Calculated properties

## Ga3AlAs4 in Pmm2, neutral As-on-Al antisite, 32-atom cell
DFT (PBEsol) results
mean outward relaxation of the nearest neighbours around the defect: 0.127 Å
largest displacement of a host atom: 0.138 Å

## Co<sub>15</sub>CrSc<sub>8</sub> in R-3m, no spin
r2SCAN meta-GGA results
computed VBM–CBM gap: 0.0 eV

## CoMgAc<sub>2</sub>O<sub>6</sub> in Fm-3m
r2SCAN+U results
electron DOS mass m<sub>de</sub>: 19 m₀
effective conduction band density of states (300 K): 2.1e+21 per cm³
separation between the lowest conduction band and the next one of the same spin: 0.01 eV
hole effective mass m<sub>p</sub>*: 3.8 m₀
valence band DOS mass: 7.1 m₀
valence-band effective DOS at 300 K: 4.8e+20 per cm³

## RuCoTiSc in F-43m
r2SCAN meta-GGA results
⟨q<sub>Bader</sub>⟩(Sc): 1.48 e
⟨q<sub>Bader</sub>⟩(Ti): 1.34 e
⟨q<sub>Bader</sub>⟩(Co): -1.01 e
⟨q<sub>Bader</sub>⟩(Ru): -1.81 e

## GaLaSi in P3m1
r2SCAN meta-GGA results
unscreened intraband plasma energy: 3.01 eV
smallest eigenvalue of the unscreened plasma frequency tensor: 2.69 eV
energy of the lowest plasmon mode: 13.92 eV
solar absorptance of an opaque sample: 47 %
visible light transmittance of a 10 nm film: 30 %
width of the hyperbolic frequency range: 0.00 eV

## tetragonal zirconium(IV) oxide
r2SCAN meta-GGA results
lowest q = 0 optical phonon frequency ν<sub>opt</sub> (minus sign if imaginary): 102.0 cm⁻¹
directionally averaged lattice thermal conductivity κ<sub>L</sub> at 300 K: 5.405 W m-1 K-1
lattice thermal conductivity parallel to c (300 K): 4.301 W m-1 K-1
directionally averaged lattice thermal conductivity at 300 K without isotope scattering: 5.423 W m-1 K-1
expt.: thermal conductivity 2.3 W/(m K) (TZP ceramic), thermal conductivity 2.5 W/(m K) (tetragonal, ceramic, 293 K, Y2O3-stabilised (Y-TZP))

## Cr<sub>5</sub>Te in Cmmm, at 8 GPa
PBEsol+DMFT results
largest long-lived d-shell local moment in the paramagnetic state: 0.276 μB
instantaneous d-shell moment (maximum over sites): 1.979 μB
mass enhancement m*/m: 1.327

## SrSiB<sub>2</sub>O<sub>6</sub> in R-3
r2SCAN meta-GGA results
static k value: 8